Computed values

As measured, LaF3 (P-3c1) has a refractive index of 1.6 (tysonite, single crystal). HSE06 hybrid DFT gives trigonal lanthanum(III) fluoride a high-frequency relative permittivity of 2.63, a refractive index of 1.62, a birefringence of 0.005, a reflectivity below the band gap of 0.056 and an electronic polarisability of 4.60 Å³ per formula unit. r2SCAN meta-GGA gives europium(III) tungstate (Eu2W3O12) in C2/c a N_v at room temperature of 6.4e+20 cm^-3, a VB1–VB2 splitting in the spin channel of the VBM of 0.00 eV and a splitting between the highest spin-up and highest spin-down valence states of 0.17 eV. r2SCAN meta-GGA predicts that SrZnGaAl2 in I4mm has a L* value of 81, a CIE a* of -4, a b* coordinate in CIELAB colour space of 1 and a chroma in the CIE L*a*b* colour space of 4. Eliashberg theory (on r2SCAN's linear response, with PBEsol's spin-orbit correction) predicts that Y2Pt3Cu in P63/mmc has a Sommerfeld coefficient γ (r2SCAN, SOC-corrected where applicable) of 8.34 mJ/(mol K²), a r2SCAN superconducting critical temperature from the anisotropic Eliashberg equations with any spin–orbit coupling (SOC) correction applied of 0.0 K, a r2SCAN electron-phonon coupling constant λ including any spin-orbit correction of 0.33, an isotropic Eliashberg T_c (r2SCAN, SOC-corrected where applicable) of 0.0 K, a product λ⟨ω²⟩ of EPC constant and mean square phonon frequency of 59.7 meV² and a logarithmic average phonon frequency ω_log in r2SCAN, including any spin-orbit correction of 11.2 meV. r2SCAN meta-GGA predicts that NdRh3C in Pm-3m (remark: metallic, and in good metals electrons carry most of the heat) has an electronic thermal conductivity LσT at room temperature (Wiedemann–Franz) of 31 W/mK, a B/G ratio of 2.86, a v_l of 5.34 km/s, a transverse speed of sound of 2.61 km/s, an average acoustic velocity of 2.93 km/s, a characteristic Debye temperature Θ of 355 K and a minimum lattice thermal conductivity of 0.97 W/mK. r2SCAN meta-GGA gives La2InSn2 in P4/mbm a shear modulus G of 26.2 GPa, a Young's modulus of 67.5 GPa, a ν of 0.29, a crystal density of 6.85 g/cm^3, a bulk modulus B of 52.1 GPa and an A^U of 1.3. r2SCAN+U gives Co10Ge3O16 in R-3m a mean force-constant self-term for Co of 180 N/m, a mean force-constant self-term for Ge of 490 N/m and a mean force-constant self-term for O of 209 N/m. r2SCAN with the gap of HSE06, with independent particles gives double perovskite Ba2ScSbO6 a 365 nm k value of the film of 0.00 and a film n at 365 nm of 2.06. HSE06 hybrid DFT predicts that PrAgSn in P63mc has a relaxation-time-normalized electrical conductivity of the undoped crystal parallel to the a axis at room temperature of 70 ×10¹⁸ per Ω m s, a relaxation-time-normalized electrical conductivity of the undoped crystal parallel to the a axis at 600 K of 71 ×10¹⁸ per Ω m s, a relaxation-time-normalized electrical conductivity of the undoped crystal parallel to the a axis at 900 K of 72 ×10¹⁸ per Ω m s, a conductivity-to-relaxation-time ratio (undoped, c direction, 300 K) of 25 ×10¹⁸ per Ω m s, a conductivity-to-relaxation-time ratio (undoped, c direction, 600 K) of 27 ×10¹⁸ per Ω m s and a conductivity-to-relaxation-time ratio (undoped, c direction, 900 K) of 30 ×10¹⁸ per Ω m s. r2SCAN+U gives SrCaFeNbO6 in F-43m a mean atoms-in-molecules (AIM) charge on Sr of 1.64 e, a mean atoms-in-molecules (AIM) charge on Ca of 1.66 e, a mean atoms-in-molecules (AIM) charge on Fe of 1.96 e, a mean atoms-in-molecules (AIM) charge on Nb of 2.85 e and a mean atoms-in-molecules (AIM) charge on O of -1.35 e. r2SCAN+rVV10, against HSE06's band edges predicts that Na replacing Mg (Na_Mg) in Mg2Cd3Se5 in I-4m2 has an acceptor ionization energy ΔE_A from the valence band edge of 0.53 eV and an ionization energy of the deepest defect level, measured from the nearer band edge of 0.53 eV. r2SCAN+U predicts that Sr2CuF6 in Pba2 has a depth of the other spin channel's band edge below the valence band maximum of 0.02 eV and an opposite-spin conduction band edge above the CBM of 3.14 eV.